Compound; Symmetry; Functional; Result
BaHf(PO₄)₂; P3̄, trigonal; r2SCAN with spin–orbit coupling; "valence spin splitting 0.00 meV; valence spin splitting coefficient α 0.00 eV Å; conduction split off energy 0.31 eV; conduction spin splitting 0.00 meV; conduction spin splitting coefficient α 0.00 eV Å"
Y₂Ti₂O₇ (yttrium dititanate); C2/m, monoclinic; r2SCAN with spin–orbit coupling; "valence spin splitting 0.00 meV; valence spin splitting coefficient α 0.00 eV Å; conduction spin splitting 0.00 meV; conduction spin splitting coefficient α 0.00 eV Å"